Simulation summary

We ran r2SCAN+rVV10 on AlPSe (space group C2/m) (at 600 K) and found that its lattice thermal conductivity is 5.3 W/(m K), its isotopically pure lattice thermal conductivity is 5.3 W/(m K), its lattice thermal conductivity in 100 nm grains is 3.8 W/(m K), its lattice thermal diffusivity is 3.1 mm²/s, its isochoric heat capacity is 1.69 MJ/(m³ K) and its heat capacity weighted anharmonic linewidth percent of frequency is 2.0. We ran r2SCAN+U on Co3O2F4 (space group P21/c) (at 300 K) and found that its lattice thermal conductivity is 7.2 W/(m K), its isotopically pure lattice thermal conductivity is 7.2 W/(m K), its lattice thermal conductivity in 100 nm grains is 5.6 W/(m K), its lattice thermal diffusivity is 2.3 mm²/s, its isochoric heat capacity is 3.13 MJ/(m³ K) and its heat capacity weighted anharmonic linewidth percent of frequency is 1.9. When YAg2ScO4 (space group P-3m1) (at 300 K) is calculated with DFT-r2SCAN, the lattice thermal conductivity (a) is 8.7 W/(m K), the lattice thermal conductivity (b) is 8.7 W/(m K) and the lattice thermal conductivity (c) is 14 W/(m K). We ran DFT-r2SCAN on lithium zinc silicate (space group Pmn2_1) (at 300 K) and found that its lattice thermal conductivity is 15 W/(m K), its isotopically pure lattice thermal conductivity is 16 W/(m K), its lattice thermal conductivity in 100 nm grains is 7.6 W/(m K), its lattice thermal diffusivity is 5.5 mm²/s, its isochoric heat capacity is 2.79 MJ/(m³ K) and its heat capacity weighted anharmonic linewidth percent of frequency is 1.1. We ran r2SCAN+rVV10 on Si2Te (space group Cmcm) (at 600 K) and found that its lattice thermal conductivity (a) is 12 W/(m K), its lattice thermal conductivity (b) is 0.64 W/(m K) and its lattice thermal conductivity (c) is 8.0 W/(m K). When iron cobaltite (space group Imma) (at 300 K) is calculated with r2SCAN+U, the lattice thermal conductivity (a) is 32 W/(m K), the lattice thermal conductivity (b) is 32 W/(m K) and the lattice thermal conductivity (c) is 31 W/(m K). When Ba6TeSe3S2 (space group C2/m) (at 300 K) is calculated with r2SCAN+rVV10, the lattice thermal conductivity (a) is 3.0 W/(m K), the lattice thermal conductivity (b) is 3.4 W/(m K) and the lattice thermal conductivity (c) is 3.1 W/(m K). We ran DFT-r2SCAN on Cu2MnSnSe2S2 (space group C2) (at 300 K) and found that its lattice thermal conductivity (a) is 4.7 W/(m K), its lattice thermal conductivity (b) is 4.7 W/(m K) and its lattice thermal conductivity (c) is 5.0 W/(m K). We ran r2SCAN+rVV10 on Na8UO6 (space group R-3) (at 300 K) and found that its lattice thermal conductivity (a) is 5.3 W/(m K), its lattice thermal conductivity (b) is 5.3 W/(m K) and its lattice thermal conductivity (c) is 2.0 W/(m K). We ran DFT-r2SCAN on LiZnN (space group F-43m) (at 300 K) and found that its lattice thermal conductivity is 16 W/(m K), its isotopically pure lattice thermal conductivity is 19 W/(m K), its lattice thermal conductivity in 100 nm grains is 11 W/(m K), its lattice thermal diffusivity is 4.8 mm²/s, its isochoric heat capacity is 3.29 MJ/(m³ K) and its heat capacity weighted anharmonic linewidth percent of frequency is 2.1. We ran DFT-r2SCAN on SrBON (space group P2_1/c) (at 600 K) and found that its lattice thermal conductivity is 1.4 W/(m K), its isotopically pure lattice thermal conductivity is 1.4 W/(m K), its lattice thermal conductivity in 100 nm grains is 1.3 W/(m K), its lattice thermal diffusivity is 0.51 mm²/s, its isochoric heat capacity is 2.74 MJ/(m³ K) and its heat capacity weighted anharmonic linewidth percent of frequency is 3.7. When antiperovskite Ca3BiN (at 300 K) is calculated with DFT-r2SCAN, the lattice thermal conductivity is 5.1 W/(m K), the isotopically pure lattice thermal conductivity is 5.2 W/(m K), the lattice thermal conductivity in 100 nm grains is 3.8 W/(m K), the lattice thermal diffusivity is 3.1 mm²/s, the isochoric heat capacity is 1.63 MJ/(m³ K) and the heat capacity weighted anharmonic linewidth percent of frequency is 2.1.